Compound, Space group, System, Functional, Remark, Defect formation energy [eV]
triclinic C₂₂H₂₄N₄NiO₈, No. 2, "neutral hydrogen monovacancy (V_H), under H-rich conditions, 2i site with fractional coordinates 0.39, 0.05, 0.91", r2SCAN+rVV10, -, 1.85
cubic Sc₇HfAg₄Ga₄ intermetallic, No. 215, "neutral gallium monovacancy (V_Ga), Ga-rich conditions", r2SCAN, -, 2.75
orthorhombic YFe₆Ga₆ intermetallic, No. 71, "neutral iron monovacancy (V_Fe) (site 1 of 2), 26-atom host supercell, chemical potentials taken from the elemental phases", PBEsol, -, 1.98
orthorhombic Ca₃AsN, No. 62, "neutral calcium monovacancy (V_Ca), 8d site (0.22, 0.02, 0.72), Ca-rich conditions", r2SCAN, -, 3.74
trigonal TaNbCN, No. 156, "neutral carbon monovacancy (V_C) (site 3 of 3), 48-atom host supercell, chemical potentials taken from the elemental phases", r2SCAN+SOC, doubtful: it includes the strain energy of another functional's geometry, 1.25
orthorhombic LaZn₄ intermetallic, No. 63, "neutral zinc monovacancy (V_Zn) (site 3 of 3), supercell of 30 atoms, under zinc-rich conditions", HSE06, doubtful: it includes the strain energy of another functional's geometry, 1.24
tetragonal Zr₅Ag intermetallic, No. 123, "neutral zirconium-on-silver antisite defect (Zr_Ag), supercell of 24 atoms, under silver-rich conditions", r2SCAN+rVV10, -, 1.23
Sc2IrInO8, Cmmm, "neutral Sc vacancy, 24-atom cell, from the pure elements", r2SCAN, -, 13.70
orthorhombic Ba₂PdSn₃ intermetallic, No. 69, "neutral palladium monovacancy (V_Pd), 24-atom host supercell, chemical potentials taken from the elemental phases", vdW-DF2, doubtful: it includes the strain energy of another functional's geometry, 1.00
Na4BeAlSi4O12Cl, I-4, "neutral Si vacancy, 46-atom cell, from the pure elements", PBEsol, -, 15.82
cubic strontium copper oxide (SrCu₇O₁₂), No. 204, "neutral copper monovacancy (V_Cu) (4-fold site), 40-atom host supercell, chemical potentials taken from the elemental phases", PBEsol, -, 5.13
rhombohedral Mg₂LaNi₉ intermetallic, No. 166, "neutral magnesium monovacancy (V_Mg), 36-atom host supercell, chemical potentials taken from the elemental phases", PET-OMat-S (machine-learned potential), -, 2.56
cubic MnFe₃Co₄ intermetallic, No. 229, "neutral cobalt monovacancy (V_Co), Co-rich conditions", r2SCAN, -, 2.27
monoclinic Sc₆As₃SeS₂, No. 12, "neutral scandium-on-arsenic antisite defect (Sc_As) (site 2 of 2), 36-atom host supercell, chemical potentials taken from the elemental phases", HSE06, doubtful: it includes the strain energy of another functional's geometry, 6.05
trigonal magnesium gallium sulfide (Mg₂Ga₂S₅), No. 164, "neutral gallium monovacancy (V_Ga), 36-atom host supercell, chemical potentials taken from the elemental phases", rVV10, -, 4.72
orthorhombic iron vanadium silicide (Fe₂VSi), No. 40, "neutral iron monovacancy (v_Fe), Fe-rich conditions", r2SCAN, -, 1.07
tetragonal AuAgIn₄ intermetallic, No. 123, "neutral gold-on-indium antisite defect (Au_In), 24-atom host supercell, chemical potentials taken from the elemental phases", HSE06, doubtful: it includes the strain energy of another functional's geometry, 0.34
monoclinic barium ruthenium oxide (BaRuO₄), No. 14, "neutral ruthenium monovacancy (V_Ru), Ru-rich conditions", r2SCAN, -, 5.49
orthorhombic cesium rubidium magnesium bromide (CsRb₂MgBr₅), No. 71, "neutral rubidium-on-cesium antisite defect (Rb_Cs), 36-atom host supercell, chemical potentials taken from the elemental phases", optB88-vdW, doubtful: it includes the strain energy of another functional's geometry, 0.39
tetragonal SrAl₁₂ intermetallic, No. 139, "neutral strontium monovacancy (V_Sr), supercell of 52 atoms, under aluminum-rich conditions", PET-OMAD-S (machine-learned potential), -, 2.05
monoclinic strontium palladium arsenide (Sr₂Pd₄As₃), No. 5, "neutral arsenic monovacancy (V_As) (4-fold site), 36-atom host supercell, chemical potentials taken from the elemental phases", HSE06, doubtful: it includes the strain energy of another functional's geometry, 2.67
Ti5Ni5Ge6, Pm, "neutral Ti-on-Ni antisite (site 4 of 4), 32-atom cell, from the pure elements", HSE06, doubtful: it includes the strain energy of another functional's geometry, -0.42
orthorhombic NaAlP₂S₆, No. 43, "neutral sulfur monovacancy (V_S) (site 2 of 3), 40-atom host supercell, chemical potentials taken from the elemental phases", HSE06, doubtful: it includes the strain energy of another functional's geometry, 1.50
rhombohedral calcium copper sulfide (CaCu₃S₃), No. 148, "neutral sulfur self-interstitial (Sᵢ), 28-atom host supercell, chemical potentials taken from the elemental phases", vdW-DF-C09, doubtful: it includes the strain energy of another functional's geometry, 0.71